First-principles data

Formula & Theory & Remark & Result \\
\hline
2L-InTeBr & r²SCAN+rVV10 & - & interfacial work of separation 0.205 J/m²; shear stiffness K$_s$ 11.9 GPa/nm; vdW gap between facing atomic planes 2.427 Å \\
BaSnO$_3$(100)/LiF(100) & r²SCAN+rVV10 & - & separation work 1.22 J/m²; closest atomic contact across the interface 2.15 Å; interface dipole potential step ΔV 0.30 eV \\
Mo(110)/GaPO$_4$(01$\bar{1}$2) interface & r²SCAN+rVV10 & this method failed a lab check: a work of adhesion's change between two substrates & ideal work of separation (W$_{sep}$) 1.89 J/m²; metal–substrate work of adhesion W$_a$ (not exceeding 2σ_metal) 1.89 J/m²; equilibrium contact angle 116 deg \\
Na(110)/Pm(0001) & r²SCAN+rVV10 & - & separation work 0.985 J/m²; closest atomic contact across the interface 3.49 Å; work function difference (Na minus Pm) -0.470 eV \\
P-43n Ag3PO4(100) on I4mm Pb2ZrTiO6(110) [perovskite (100)] & r²SCAN+rVV10 & - & separation work 1.48 J/m²; closest atomic contact across the interface 2.08 Å \\
Ru$_4$Si$_3$(001)/ZrIr$_3$(100) & r²SCAN+rVV10 & - & separation work 4.87 J/m²; closest atomic contact across the interface 2.26 Å; work function difference (Ru$_4$Si$_3$ minus ZrIr$_3$) -0.23 eV \\
SmRh(110)/HfSiO$_4$(110) & r²SCAN+rVV10 & this method failed a lab check: work of separation & separation work 1.66 J/m² \\
Fm-3m K2S(111) on P63/mmc MoTe2(0001) & r²SCAN+rVV10 & - & separation work 0.227 J/m²; closest atomic contact across the interface 3.47 Å; interface dipole potential step ΔV -0.929 eV \\
P42/mnm RuO2(100) on Fm-3m CdO(100) & r²SCAN+rVV10 & this method failed a lab check: work of separation & separation work 0.76 J/m² \\
Pt(111)/CaO(110) interface & r²SCAN+rVV10 & this method failed a lab check: a work of adhesion's change between two substrates & ideal work of separation (W$_{sep}$) 1.61 J/m²; metal–substrate work of adhesion W$_a$ (not exceeding 2σ_metal) 1.61 J/m²; equilibrium contact angle 103 deg \\
monoclinic MoO$_2$(010)/MnGa(101) & r²SCAN+rVV10 & - & separation work 1.42 J/m²; closest atomic contact across the interface 2.00 Å; work function difference (MoO$_2$ minus MnGa) 1.63 eV \\
CoAl(100)/HfN(100) & r²SCAN+rVV10 & - & separation work 4.10 J/m²; closest atomic contact across the interface 1.99 Å; work function difference (CoAl minus HfN) 2.08 eV \\